Calculated properties

Calculations on Ca2Na2SeTeF2 in P4mm with vdW-DF3-opt2 yield a computed E_gap of 1.6 eV. With r²SCAN, we obtain for WNb2 in I4/mmm an EFG tensor eigenvalue Vzz for Nb of -0.16 ×10²¹ V/m², an asymmetry parameter of the electric field gradient at Nb of 0.00, a magnitude of e²qQ/h at the Nb site of 1.23 MHz, a highest-frequency Nb NQR line of 0.205 MHz, an EFG tensor eigenvalue Vzz for W of 0.94 ×10²¹ V/m² and an asymmetry parameter of the electric field gradient at W of 0.00. With r²SCAN with HSE06 band edges, we obtain for a zirconium atom occupying an indium lattice site (ZrIn) in Rh2O3(II)-type In2O3 (in the growth limit that most favours this defect) (remark: Its formation energy is below zero at every Fermi level, so either the crystal takes up this defect in bulk, or a competing phase that would limit it isn't listed) an E_form at the VBM (q = +1) of -2.69 eV and an E_form at the VBM (q = 0) of -0.22 eV. Calculations on GaIrZrMg in F-43m with PBEsol yield a cell volume per atom of 16 Å3/atom. Calculations on PtTa5 in C2/m with LDA yield a density of electronic states g(E) within roughly 0.2 eV on either side of the Fermi level of 0.677 states/eV per atom. With r²SCAN, we obtain for MoTi2C2N in P63/mmc a bulk modulus of 307 GPa. Calculations on CuGa2O(SeO3)3 in Pmna with r²SCAN+U yield a formation energy from the elements of -1.3 eV per atom. Calculations on a neutral O vacancy in Sr3Ru2O7 in Ccce (site 16i at 0.21 0.15 0.04, O-rich) with r²SCAN yield a defect formation enthalpy ΔHf of 3.8 eV. Calculations on Pd2ZrCa in P4/mmm with r²SCAN yield a formation energy from the elements of -0.7 eV per atom. With r²SCAN+rVV10, we obtain for RbNaPu2Cl8 in P2/m a computed minimum direct band gap of 1.09 eV and a computed fundamental gap including spin–orbit effects of 0.91 eV. Calculations on a neutral C interstitial in CsAgCl3 in I4/mmm (40-atom cell) with HSE06 yield a density of electronic states g(E) within roughly 0.4 eV on either side of the Fermi level of 0.219 states/eV per atom. With r²SCAN+U, we obtain for V4MgO9 in P4/n (at T = 300 K) a median mean free path of heat carriers of 1.5 nm, a v_median of heat-carrying phonons of 2.2 km/s and a median relaxation time τ of the heat carriers of 0.72 ps. Calculations on Mg2HfPb in P4/mmm with HISS yield a cell volume per atom of 22 Å3/atom. Calculations on the BaGe7N10(010) surface in Pc with HSE06, as a correction to r²SCAN+rVV10 (remark: a learned potential puts a cut that couldn't be used 0.27 J/m² lower) yield a HSE06 ionization potential of the most stable surface of 6.52 eV and an E_vac − EC (HSE06) of 2.65 eV. Calculations on electrons in β-GaSe in P63/mmc with PBEsol on HSE06 bands (remark: Along at least one direction, the mobility isn't converged; The power factor isn't converged with the carriers' mesh of wavevectors) yield a carrier drift mobility (300 K) of 340 cm²/(V s), a weighted mobility μw at 300 K of 71 cm²/(V s), a carrier diffusion coefficient at 300 K of 8.8 cm²/s, a transport lifetime τtr at 300 K of 60 fs, a m*_cond(300 K) of 0.32 mₑ and a m*_DOS (all valleys, 300 K) of 0.35 mₑ. Calculations on a selenium-on-cadmium antisite (SeCd) in Cd4Te3Se in P-43m (in the growth limit that most favours this defect) with r²SCAN+rVV10 with HSE06 band edges yield a defect formation energy with EF halfway between the VBM and CBM of 1.76 eV. Calculations on NiAs-type IrSn in P63/mmc (at 6 GPa) with r²SCAN (remark: without LO-TO splitting) yield a maximum zone-center phonon frequency (no LO-TO splitting) of 187 cm^-1. With r²SCAN+rVV10, we obtain for Rb3Cu3P2 in R-3m a minimum Cu–P interatomic distance of 2.23 Å, a minimum Rb–P interatomic distance of 3.41 Å and a distance between nearest rubidium atoms of 3.68 Å. Calculations on cubic VSrO3 (+1.5% uniaxial strain parallel to [110]) with PBEsol yield a computed E_gap of 0.0 eV. Calculations on BaSi2As2 in P42mc with r²SCAN+rVV10 yield an effective mass of conduction electrons within the a–b plane of 0.38 mₑ and an electron effective mass along the c axis of 1.3 mₑ. With PBEsol, we obtain for the Ba4As2O(100) surface in I4mm (thickness t = 7.6 Å) an E_vac − EF of 2.5 eV. Calculations on the junction between ZnxMg1−xSe (x = 0.75) and Ge on a (110) Ge substrate with HSE06 + SOC yield a valence band offset ΔEv (positive if lower in Ge) of -1.71 eV, a computed energy gap of Zn0.75Mg0.25Se of 2.55 eV and a computed energy gap of Ge of 0.716 eV. With Boltzmann equation in r²SCAN+rVV10, we obtain for Ga3AgSb2Te2 in P-4m2 (temperature: 300) a BTE-calculated mean phonon thermal conductivity κph at 300 K using the r²SCAN functional of 2.94 W/mK, a smallest principal value of the lattice thermal conductivity tensor at 300 K from r²SCAN with van der Waals interactions of 1.38 W/mK, a maximum-to-minimum directional phonon thermal conductivity ratio at 300 K from vdW-corrected r²SCAN of 2.7, a r2SCAN+vdW average phonon linewidth-to-frequency ratio at 300 K of 2.1 % and a fraction of the phonon thermal conductivity carried by interband tunneling at 300 K (r2SCAN BTE) of 2.80 %. Calculations on GaScN2 in P2/m (+2.4% equibiaxial strain in (100)) with PBEsol yield a lowest Γ-point phonon frequency excluding acoustic modes (imaginary reported as negative) of -73.42 cm^-1. With r²SCAN, we obtain for MnNb2B2 in P4/mbm a ρ of 7.57 g/cm³. With r²SCAN, we obtain for SnGa4S7 in Pc (at T = 300 K) a κph ∥ a of 1.2 W/mK, a phonon thermal conductivity along b of 0.97 W/mK and a κ_lat (c axis) of 1.1 W/mK. Calculations on Hg2Cd3Se2Te3 in R3m with Stillinger-Weber (force field) yield a cell volume per atom of 31 Å3/atom. Calculations on POI3 in Pmn21 (+1% uniaxial strain parallel to [001]) with HSE06+D3 (remark: doubtful: the differences between the cells may be largely numerical noise or rounding) yield a computed E_gap of 3.2 eV. Calculations on a Ni2In3/AlN (000-1) Schottky contact with r²SCAN with HSE06 band edges (remark: this method failed its lab check) yield a φBn of 3.41 eV and a φBp of 2.19 eV. Calculations on C21H21ClSn in R3 with r²SCAN+rVV10 yield an EFG tensor eigenvalue Vzz for Sn of 39.5 ×10²¹ V/m², an asymmetry parameter of the electric field gradient at Sn of 0.00, an EFG tensor eigenvalue Vzz for Cl of 15.6 ×10²¹ V/m², an asymmetry parameter of the electric field gradient at Cl of 0.00, a magnitude of e²qQ/h at the Cl site of 30.8 MHz and a highest-frequency Cl NQR line of 15.4 MHz. Calculations on n-type carriers in PbLi3KO4 in P-1 with HSE06 + SOC yield a peak thermoelectric power factor per relaxation time at 300 K of 2.9 ×10¹⁰ W/(m K² s), a peak thermoelectric power factor per relaxation time at 600 K of 7.9 ×10¹⁰ W/(m K² s) and a peak thermoelectric power factor per relaxation time at 900 K of 14 ×10¹⁰ W/(m K² s). With r²SCAN, we obtain for MgB9N in R-3m a mass-specific heat capacity at 300 K of 0.951 kJ/(kg K).